First-principles data

Heusler InCu₂Lu / PBEsol / unit cell volume (Z = 4): 268.4 Å³
Al₂Ga₃Y (P3̄m1) / r2SCAN-L / unit cell volume (Z = 1): 110.9 Å³ / volume per atom: 18.48 Å³
CaO₆H₄ (P1̄) / r²SCAN / unit cell volume (11 atoms): 101.8 Å³
ZrSeS₂ (P2₁/m) / r2SCAN+rVV10 / unit cell volume (Z = 2): 178.2 Å³
Ni₆PtCoSi₈ (Pm) / MACE-MPA-0 (machine-learned potential) / unit cell volume: 199.2 Å³ / number of formula units Z: 1
Pb₂SeTe (R3̄m) / N12 / unit cell volume (hexagonal axes): 755.0 Å³ / number of formula units Z: 6
AlGa₂In₃P₆ (Cm) / PET-MAD-S 1.6 (machine-learned potential) / unit cell volume: 550.3 Å³ / number of atoms in the cell: 24
Sc₃BSe₆ (P1) / r2SCAN+rVV10 / unit cell volume (Z = 8): 1850 Å³ / volume per atom: 23.13 Å³
SnRu₄Ti₂Ge (P4/mmm) / r²SCAN / unit cell volume: 116.7 Å³ / number of formula units Z: 1 / volume per atom: 14.58 Å³
ZrCo₂Si₂ (I4/mmm) / SevenNet-0 (machine-learned potential) / unit cell volume (Z = 2): 135.9 Å³
PdNi (R3̄m) / r²SCAN / unit cell volume (hexagonal axes, Z = 3): 78.84 Å³
WCrCsCl₆ (Cm) / r2SCAN+U+rVV10 / unit cell volume (18 atoms): 544.9 Å³ / volume per atom: 30.27 Å³
Co₄Ti₃ (I4/mmm) / r²SCAN / unit cell volume (Z = 2): 185.1 Å³
CuNaK₂F₆ (Fm3̄m) / r²SCAN (remark: not the ground state) / unit cell volume: 547.2 Å³ / number of formula units Z: 4 / volume per atom: 13.68 Å³
Ga₉Rh₄La₁₁ (Cmmm) / r²SCAN / unit cell volume (48 atoms): 1194 Å³
FeSi (Pm-3m) / r²SCAN / unit cell volume (2 atoms): 20.28 Å³ / volume per atom: 10.14 Å³
Cd₅S₃Te₂ (C2) / PET-OMAD-S (machine-learned potential) / unit cell volume: 562.7 Å³ / number of formula units Z: 2
CMo₂ (P3̄m1) / HSE06 / unit cell volume: 36.72 Å³ / number of formula units Z: 1
TaLaN₂O (Fmm2) / LDA / unit cell volume: 509.9 Å³ / number of atoms in the cell: 40 / volume per atom: 12.75 Å³
CrRbSe₂O₈ (P3̄) / r²SCAN / unit cell volume (12 atoms): 182.6 Å³
MgSrTe₂ (P4/mmm) / MACE-MPA-0 (machine-learned potential) / unit cell volume (Z = 1): 132.2 Å³
HgLi₂I₄ (P4̄2m) / PBE / unit cell volume: 269.0 Å³ / number of atoms in the cell: 7 / volume per atom: 38.43 Å³
Sn₄Ag₂La₃ (C2/m) / r²SCAN / unit cell volume (Z = 2): 496.8 Å³
AlScZnSeTe₃ (P1) / MACE-MPA-0 (machine-learned potential) / unit cell volume (7 atoms): 223.4 Å³
Fe₁₀Rb₄O₁₇ (R3) / r²SCAN / unit cell volume (hexagonal axes, 93 atoms): 1138 Å³ / volume per atom: 12.24 Å³
TaNaN₂ (R3̄m) / r2SCAN+rVV10 / unit cell volume (hexagonal axes): 141.2 Å³ / number of atoms in the cell: 12
GeS₂ (P4₂/nmc) / HSE06+D3(BJ) / unit cell volume: 128.6 Å³ / number of formula units Z: 2
PrRbS₂ (R3̄m) / PET-OMat-S (machine-learned potential) / unit cell volume (hexagonal axes): 363.9 Å³ / number of formula units Z: 3
TaW2Mo2C5 (P3m1) / PET-OMAD-S (machine-learned potential) / unit cell volume: 208.9 Å³ / number of formula units Z: 2 / volume per atom: 10.44 Å³
Al₅NiTi (Cm) / MACE-MPA-0 (machine-learned potential) / unit cell volume: 213.9 Å³ / number of atoms in the cell: 14
Sn₄Ag₃ (R3̄m) / HSE06 / unit cell volume (hexagonal axes, 21 atoms): 508.5 Å³
RuBiY₂O₈ (Cmmm) / r²SCAN / unit cell volume (Z = 2): 327.4 Å³